Within r2SCAN+rVV10, La(H2PO2)3·H2O (space group P-1) is found to have a dNN(H–O) of 0.98 Å, a dNN(H–P) of 1.41 Å, a dNN(P–O) of 1.51 Å and a dNN(La–O) of 2.45 Å. La4RhTe3 (space group P2/c) was studied in r2SCAN+rVV10, where its Fermi-level density of states equals 0.58 per eV per atom. Within r2SCAN+rVV10, cubic SrN2O6(100)/orthorhombic NaMgF3(101) is found to have a work of separation W_sep of 0.634 J m-2, a shortest interfacial contact distance of 2.13 Å and an interfacial dipole energy of 0.827 eV. Experiment gives Ba2GeO4 (orthorhombic, Pnma) a refractive index of 1.87 (at 589 nm, greatest principal value). Within r2SCAN+D3(BJ), dibarium germanate (space group I4/mmm) is found to have a min. optical phonon freq. at Γ (imag. as negative) of 106.2 cm⁻¹, an average high-frequency dielectric constant of 4.149, a polarization-averaged long-wavelength refractive index of 2.037 and a birefringence Δn (ne − no) of -0.024. A Hf substitutional on W in tungstenite (tungsten(IV) sulfide) (space group P6_3/mmc) (in the growth limit that most favours this defect) was studied in r2SCAN+rVV10 with HSE06 band edges, where its formation energy with the Fermi level at midgap equals 1.16 eV. Within MACE-MPA-0 (machine-learned potential), TaVW4 (space group P4/mmm) is found to have a compression modulus of 321 GPa. Within PBEsol+DMFT, Sc2MnAlO6 (space group R3) is found to have a maximum long-time d-shell magnetic moment in the paramagnetic phase of 3.872 μ_B and a largest equal-time local magnetic moment of any d shell of 3.950 μ_B. A 2D form of HfZrVS6 (space group Cm) (2-layer-thick film) was studied in r2SCAN+D3(BJ) (remark: doubtful), where its surface EA equals 6.15 eV.